First-principles data

When In2Ga4ScAlO12 [P1] is calculated with PBEsol, the cell volume is 223.9 Å³, the number of formula units Z is 1 and the volume per atom is 11.20 Å³.